crystalline CuRh on an a-HfO2 substrate, with 4.5 interfacial O atoms per nm²
functional: r2SCAN with HSE06 band edges
remark: a learned potential made the glass; doubtful
Schottky barrier Φp: 2.45 eV

Sr3Ta on amorphous SiO2
functional: r2SCAN with HSE06 band edges
remark: a learned potential made the glass; doubtful
Schottky barrier Φp: 6.51 eV

amorphous Si0.6Ti0.4O1.71N0.19 on 4H-SiC
functional: r2SCAN with hybrid band edges
remark: a learned potential made the glass
hole tunneling barrier: 2.12 eV

a-Ti0.8Hf0.2O2/1L-WS2 gate stack
functional: r2SCAN with hybrid band edges
remark: a learned potential made the glass; this method failed its lab check
hole tunneling barrier: 2.522 eV

crystalline Zr3Hf on an a-ZrO2 substrate, with 4.5 interfacial O atoms per nm²
functional: r2SCAN with HSE06 band edges
remark: a learned potential made the glass; doubtful
Schottky barrier Φp: 4.383 eV

1L-BiOI on a VS2 electrode
functional: r2SCAN+rVV10 with HSE06 band edges
remark: this method failed a lab check: a barrier's change between two contacts, against spectra
Schottky barrier Φp: 1.26 eV

largely disordered Ba on an a-Al2O3 substrate, with 2 interfacial O atoms per nm²
functional: r2SCAN with HSE06 band edges
remark: a learned potential made the glass; doubtful
Schottky barrier Φp: 5.278 eV

a-Ta0.9Al0.1O2.06N0.23/GaN gate stack
functional: r2SCAN with hybrid band edges
remark: a learned potential made the glass
hole tunneling barrier: 0.716 eV

1L-Bi2Se3 on a Rh(100) electrode
functional: r2SCAN+rVV10 with HSE06 band edges
remark: the sheet didn't stay whole; this method failed a lab check: a barrier's change between two contacts, against spectra
Schottky barrier Φp: 1.446 eV

epitaxial Sr0.25Ba0.75O/Si(001) gate stack, with 4 added O atoms
functional: r2SCAN with dielectric-dependent hybrid r2SCAN band edges
remark: this method failed its lab check
hole tunneling barrier: 1.50 eV
CBM of Sr0.25Ba0.75O above the VBM of Si: 3.00 eV

Ag3Zr on an a-Al2O3 substrate
functional: r2SCAN with HSE06 band edges
remark: a learned potential made the glass; doubtful
Schottky barrier Φp: 4.503 eV

Ru3Ga on an a-Al2O3 substrate
functional: r2SCAN with HSE06 band edges
remark: a learned potential made the glass; doubtful
Schottky barrier Φp: 4.04 eV

Ir on an a-Al2O3 substrate
functional: r2SCAN with HSE06 band edges
remark: a learned potential made the glass; doubtful
Schottky barrier Φp: 3.51 eV

crystalline WN on an a-HfSiO4 substrate, with 7 interfacial O atoms per nm²
functional: r2SCAN with HSE06 band edges
remark: a learned potential made the glass; doubtful
Schottky barrier Φp: 3.212 eV

IrV on amorphous ZrO2
functional: r2SCAN with HSE06 band edges
remark: a learned potential made the glass; doubtful
Schottky barrier Φp: 3.59 eV

a-La0.6Zr0.4O1.7/4H-SiC gate stack
functional: r2SCAN with hybrid band edges
remark: a learned potential made the glass
hole tunneling barrier: 2.08 eV

a-P0.7Ti0.3O2.35/4H-SiC gate stack
functional: r2SCAN with hybrid band edges
remark: a learned potential made the glass
hole tunneling barrier: 1.405 eV

Au on amorphous HfO2
functional: r2SCAN with HSE06 band edges
remark: a learned potential made the glass; doubtful
Schottky barrier Φp: 2.948 eV

Sc3Pt on amorphous ZrO2
functional: r2SCAN with HSE06 band edges
remark: a learned potential made the glass; doubtful
Schottky barrier Φp: 4.298 eV

Ni3Zr on an a-HfSiO4 substrate
functional: r2SCAN with HSE06 band edges
remark: a learned potential made the glass; doubtful
Schottky barrier Φp: 4.651 eV

crystalline ReTa on an a-Al2O3 substrate, with 7 interfacial O atoms per nm²
functional: r2SCAN with HSE06 band edges
remark: a learned potential made the glass; doubtful
Schottky barrier Φp: 3.231 eV

crystalline IrPt on amorphous Al2O3
functional: r2SCAN with HSE06 band edges
remark: a learned potential made the glass; doubtful
Schottky barrier Φp: 3.068 eV

crystalline Cr on an a-ZrO2 substrate
functional: r2SCAN with HSE06 band edges
remark: a learned potential made the glass; doubtful
Schottky barrier Φp: 3.816 eV

hexagonal YSi2(10-10) contact to tetragonal Bi2O2Se(103)
functional: r2SCAN+rVV10 with HSE06 band edges
remark: this method failed a lab check: a barrier's change between two metals on one substrate
Schottky barrier Φp: 0.954 eV

crystalline Cr on an a-ZrO2 substrate, with 4.5 interfacial O atoms per nm²
functional: r2SCAN with HSE06 band edges
remark: a learned potential made the glass; doubtful
Schottky barrier Φp: 3.748 eV

AgZr on amorphous Al2O3
functional: r2SCAN with HSE06 band edges
remark: a learned potential made the glass; doubtful
Schottky barrier Φp: 4.531 eV

crystalline Ru on an a-HfSiO4 substrate, with 7 interfacial O atoms per nm²
functional: r2SCAN with HSE06 band edges
remark: a learned potential made the glass; doubtful
Schottky barrier Φp: 2.936 eV

Ir3Cd on amorphous HfO2
functional: r2SCAN with HSE06 band edges
remark: a learned potential made the glass; doubtful
Schottky barrier Φp: 3.64 eV

cubic YMg(100) contact to rhombohedral BiI3(0001)
functional: r2SCAN+rVV10 with HSE06 band edges
remark: this method failed a lab check: a barrier's change between two metals on one substrate
Schottky barrier Φp: 2.35 eV

largely disordered Hf3Cr on an a-Al2O3 substrate, with 4.5 interfacial O atoms per nm²
functional: r2SCAN with HSE06 band edges
remark: a learned potential made the glass; doubtful
Schottky barrier Φp: 4.799 eV

W3Cd on an a-ZrO2 substrate
functional: r2SCAN with HSE06 band edges
remark: a learned potential made the glass; doubtful
Schottky barrier Φp: 3.971 eV

crystalline Hf3Pd on an a-Al2O3 substrate
functional: r2SCAN with HSE06 band edges
remark: a learned potential made the glass; doubtful
Schottky barrier Φp: 4.783 eV